Sr2RhPdH6 (space group I4/mmm); r²SCAN; C_abs/V of a small sphere in water (400–700 nm): 47 μm²/μm³; C_abs/V of a small sphere in water (700–1350 nm): 6.0 μm²/μm³
ZnMnSnF6 (space group P-31c); HSE06; maximum absolute site-projected moment within Mn spheres: 4.28 μ_B
Ba4TeSeS2 (space group P2/m); r2SCAN + SOC; VB spin splitting: 0.00 meV; α (VB spin splitting): 0.00 eV Å; magnitude of the conduction-band spin splitting: 0.00 meV; conduction-band spin-splitting coefficient α: 0.00 eV Å
ZrPtGa (space group P-62m); r²SCAN; resistivity–mean free path product along the worst axis: 437 ×10⁻¹⁶ Ω m²
KNaCoBr4 (space group P21/m); r2SCAN+U+rVV10; energy above the ground-state hull: 28 meV atom⁻¹; theoretical density: 3.50 g/cm^3
Sr2Cu2ZrSe5 (space group C2/m); MACE-MPA-0 (machine-learned potential); formation energy: -1.28 eV per atom
CoRu (space group Pmma); r²SCAN; lattice vibrational free energy at 50 K: 36 meV atom⁻¹; lattice vibrational free energy at 100 K: 34 meV atom⁻¹; lattice vibrational free energy at 200 K: 20 meV atom⁻¹; lattice vibrational free energy at 298 K: -5 meV atom⁻¹; lattice vibrational free energy at 600 K: -123 meV atom⁻¹; lattice vibrational free energy at 1000 K: -338 meV atom⁻¹
LaCo2Si4 (space group Pnma); r²SCAN; mean net atomic charge of La from Bader analysis: 1.46 e; mean net atomic charge of Co from Bader analysis: -0.85 e; mean net atomic charge of Si from Bader analysis: 0.06 e
CaNi6P4 (space group P-6m2); r²SCAN; bulk modulus B: 174 GPa
(001) ZrCo2Si2 surface (space group I4/mmm), terminated by a half layer of Zr over Si; r²SCAN; WF: 3.45 eV
Cu2BeSiTe4 (space group I-42m); r2SCAN+rVV10; shear elastic modulus: 31.6 GPa; Young's modulus: 81.0 GPa; Poisson's ratio (μ): 0.28; theoretical density: 5.65 g/cm^3; inverse volume compressibility: 62.0 GPa; A_U: 0.61
Pd4Cu3Ga2, (10-10) thin film, about 7 Å thick (on the ordered crystal's own axes), with Ag for the outermost Cu; PBEsol; mean nearest-neighbour distance: 2.509 angstrom; thickness excluding van der Waals radii: 6.234 angstrom; d_NN between a substituted site and the rest of the film: 2.587 angstrom
YH3 (space group P-3c1); r²SCAN (remark: has imaginary modes; may be too low, without LO-TO splitting); maximum phonon frequency: 1414 cm^-1
Na7Co2O6 (space group Cc); r2SCAN+U; minimum cobalt–oxygen bond distance d_min: 1.77 angstrom; minimum sodium–oxygen bond distance d_min: 2.24 angstrom
CuNbS3 (space group Pnma); r²SCAN; magnitude of the Nb quadrupole coupling constant: 29.0 MHz; highest NQR transition frequency for Nb: 4.78 MHz
PdPtIn (space group C2/m); r²SCAN; average Bader volume per Pd atom: 16.4 Å3; average Bader volume per Pt atom: 19.0 Å3; average Bader volume per In atom: 14.4 Å3
Mg6In5Sb (space group P2/m); r²SCAN; lightness (L*): 91; redness (a*): -1; CIE 1976 b* coordinate: -1; C*: 2
(O2)PdF5 (space group P1); HSE06; high-frequency dielectric constant: 4.19; index of refraction (n): 2.05; double refraction: 0.698; sub-gap reflectivity R: 0.118; electronic polarizability: 12.5 Å³ per formula unit
rhombohedral FeBO3 (0001) on top of trigonal HfS2 (0001); r2SCAN+rVV10 with HSE06 band edges; hole barrier from the film into the substrate: -2.09 eV; electron barrier from the substrate into the film: -0.21 eV
Ba2CaPd4Ge3 (space group P-4m2); r²SCAN; lightness (L*): 70; redness (a*): 14; CIE 1976 b* coordinate: 2; C*: 14
MnPd3Ge2 (space group Pnma); r²SCAN; theoretical density: 9.55 g/cm^3; energy relative to competing phases: -6 meV atom⁻¹; energy of cohesion: 4.35 eV per atom; electronic density of states at the Fermi level N(E_F): 0.29 per eV per atom
NaHoP4O12 (space group P21/c); r²SCAN; number of 5d electrons per holmium atom in filled states: 1.1; centre of gravity of the occupied Ho 5d states with respect to the top of the valence band: -3.54 eV; number of 3p electrons per phosphorus atom in filled states: 1.1; centre of gravity of the occupied P 3p states with respect to the top of the valence band: -5.57 eV; number of 2p electrons per oxygen atom in filled states: 5.0; centre of gravity of the occupied O 2p states with respect to the top of the valence band: -2.72 eV
Sr2PdIrO6 (space group C2/m), at 300 K; r²SCAN; lattice contribution to the thermal conductivity: 6.5 W m⁻¹ K⁻¹; isotope-pure lattice thermal conductivity (LTC): 6.5 W m⁻¹ K⁻¹; lattice thermal conductivity at a crystallite size of 100 nm: 4.1 W m⁻¹ K⁻¹; lattice contribution to the thermal diffusivity: 2.6 mm²/s; isochoric volumetric heat capacity: 2.45 MJ/(m³ K); specific-heat-weighted anharmonic phonon linewidth in percent of frequency: 2.2
(11-1) K4Ti3S14 surface (space group C2/c), terminated by K over S, from the bulk band edges; HSE06; surface EA: 2.68 eV